According to r2SCAN+rVV10 with HSE06 band edges, GaP (100) contacted by ScSe (100) (remark: this method failed a lab check: a barrier's change between two metals on one substrate) has an electron Schottky barrier of 0.797 eV and a hole Schottky barrier of 1.42 eV.